| compound | symmetry | method | result |
|---|---|---|---|
| Hf5TiMo2C4N4 | C2 | r2SCAN | unit cell volume 362.7 Å³; number of atoms in the cell 32 |
| HfZrCl4F4 | P2 | PBE+D3(BJ) | unit cell volume 224.8 Å³; number of formula units Z 1 |
| GaAlPSb | R3m | MACE-MPA-0 (machine-learned potential) | unit cell volume (hexagonal axes) 302.4 Å³; number of atoms in the cell 12 |
| Se3Cl2 | P21/c | PBE+D3(BJ) | unit-cell volume 515.0 Å³; number of formula units Z 4 |
| NaLiSeO4 | I-4 | MS-B86bl | cell volume (Z = 2) 223.1 Å³; volume per atom 15.93 Å³ |
| Mg2CdSe3 | C2/m | r2SCAN | cell volume 512.9 Å³; number of formula units Z 4; volume per atom 21.37 Å³ |
| Mg3Hg2STe4 | Cm | HSE06 | volume of the conventional unit cell (20 atoms) 642.9 Å³ |
| TiIrRhIn | I-4m2 | SCAN+rVV10 | unit-cell volume (Z = 2) 121.8 Å³ |
| cesium silver bismuth chloride double perovskite | Fm-3m | r²SCAN+rVV10 | unit cell volume (Z = 4) 1232 Å³ |
| PrHg6 | P4/mmm | r2SCAN | unit cell volume (Z = 1) 182.8 Å³ |
| Ir2PtNi | I-4m2 | PBEsol | cell volume V (8 atoms) 107.4 Å³ |
| σ-Ta2Al | - | optB86b-vdW | unit cell volume 507.0 Å³; number of atoms in the cell 30 |